DFT results

Q: What does DFT-r2SCAN give for K6Ti2O7 (P21/c)?
A: The E_form is -2.42 eV per atom.